DFT results

Crystal, Symmetry, Method, Remark, Result
LaHCl₂, #160, BLYP+D3, -, conventional cell volume (hexagonal axes) 271.4 Å³; number of atoms in the cell 12
Ca4MgSe5, I4/m, r2SCAN+rVV10, -, conventional cell volume (20 atoms) 494.6 Å³
NaTl₂Cu₂F₇, #139, r2SCAN, -, conventional cell volume 354.0 Å³; number of formula units Z 2; volume per atom 14.75 Å³
Y₂LuAlS₆, #146, MACE-MPA-0+D3(BJ) (machine-learned potential), -, "conventional cell volume (hexagonal axes, Z = 3) 654.6 Å³"
Pb₂BiAsO₆, #123, PBEsol, -, conventional cell volume (10 atoms) 142.9 Å³; volume per atom 14.29 Å³
Mn₂Pd₈Ga, #71, r2SCAN, -, conventional cell volume (Z = 2) 334.0 Å³; volume per atom 15.18 Å³
La2Rh2Zn, C2/c, PBEsol, -, conventional cell volume (Z = 4) 424.1 Å³
In3AlP3N, Pmm2, MACE-MPA-0 (machine-learned potential), -, conventional cell volume 171.4 Å³; number of formula units Z 1
Cs₂CoO₃, #12, r2SCAN+U, -, conventional cell volume 576.5 Å³; number of formula units Z 4
C10H12P2O4, P-1, r2SCAN+D3(BJ), -, conventional cell volume (28 atoms) 293.0 Å³
Zr3Sb2O10, P-1, r2SCAN, -, conventional cell volume 375.0 Å³; number of formula units Z 2
Y₂VRu₅Si₂, #127, r2SCAN, -, conventional cell volume 312.4 Å³; number of atoms in the cell 20
Rb3Li2I5, Immm, r2SCAN, doubtful: the cell's symmetry or starting geometry may have kept it from a lower structure, conventional cell volume 776.9 Å³; number of atoms in the cell 20
Fe2CoNiGe8, Immm, PBEsol, -, conventional cell volume 394.4 Å³; number of formula units Z 2
Sr₃Au₆Zn₃Al₂Ga, #22, PET-OMat-S (machine-learned potential), -, conventional cell volume (Z = 4) 1327 Å³
W5Si3, I4/mcm, r2SCAN+rVV10, -, conventional cell volume (32 atoms) 454.4 Å³
rocksalt zirconium mononitride, -, PET-OMat-S (machine-learned potential), -, conventional cell volume (Z = 4) 97.07 Å³
Ho5Co2Bi, I4/mcm, PBE, -, conventional cell volume (32 atoms) 789.1 Å³
Rb₂Ir₂PtGe₃, #63, r2SCAN, -, conventional cell volume (32 atoms) 776.3 Å³
ScPtSi, P-62m, r2SCAN, -, conventional cell volume (Z = 3) 149.4 Å³; volume per atom 16.60 Å³
Zr₄CuGa, #97, HSE06, -, conventional cell volume (12 atoms) 236.6 Å³
Mo3Al2GaSb3, Fmm2, MACE-MPA-0 (machine-learned potential), -, conventional cell volume (Z = 4) 621.4 Å³
Mo₄S₃, #166, PBE+D3(BJ), -, "conventional cell volume (hexagonal axes, 21 atoms) 319.3 Å³"
WB2O6, P2/c, r2SCAN, -, conventional cell volume 212.0 Å³; number of atoms in the cell 18
Nb₄GeSiN₂, #187, LDA, -, conventional cell volume 107.9 Å³; number of formula units Z 1; volume per atom 13.48 Å³
Sc₄BiS₃, #139, r2SCAN, -, conventional cell volume (Z = 2) 325.9 Å³; volume per atom 20.37 Å³
Ta₂WZrSe₈, #187, r2SCAN+D3(BJ), -, conventional cell volume (12 atoms) 270.7 Å³
SrAgAl3Ga3, P4mm, PET-OMAD-S (machine-learned potential), -, conventional cell volume (Z = 1) 159.9 Å³
HfTiNi2GaBi, Fdd2, SevenNet-l3i5 (machine-learned potential), -, conventional cell volume 873.8 Å³; number of atoms in the cell 48; volume per atom 18.21 Å³
V8CN, P4/mmm, PBE, -, conventional cell volume 123.2 Å³; number of atoms in the cell 10
NiCuAg₃, #8, EAM (force field), -, conventional cell volume 152.5 Å³; number of atoms in the cell 10
Cd₂GaTaAs₄, #25, PET-OMat-S (machine-learned potential), -, conventional cell volume (8 atoms) 215.8 Å³; volume per atom 26.98 Å³